CaPbHfTiO₆ [P4̄2c, No. 112] by DFT-PBE -> unit-cell volume 256.3 Å³, number of formula units Z 2, volume per atom 12.82 Å³
Ba4SbO6 [R-3c] by HSE12s+SOC -> unit-cell volume (hexagonal axes, 66 atoms) 1221 Å³, volume per atom 18.51 Å³
LaPd [I4₁/amd, No. 141] by DFT-r2SCAN -> unit-cell volume 411.8 Å³, number of formula units Z 8
OsGaAl [Fdd2, No. 43] by HSEsol -> unit-cell volume (24 atoms) 326.6 Å³, volume per atom 13.61 Å³
BaSn [P6₃/mmc, No. 194] by mBEEF -> unit-cell volume (4 atoms) 173.1 Å³, volume per atom 43.28 Å³
YAgTe₂ [P2₁2₁2₁, No. 19] by vdW-DF2 -> unit-cell volume (Z = 4) 532.7 Å³
KMoPO5Cl [P4/nmm] by DFT-HSE06 -> unit-cell volume (Z = 2) 309.4 Å³, volume per atom 17.19 Å³
BaCu₂Sb₂ [P4/nmm, No. 129] by r2SCAN+rVV10 -> unit-cell volume 232.2 Å³, number of atoms in the cell 10, volume per atom 23.22 Å³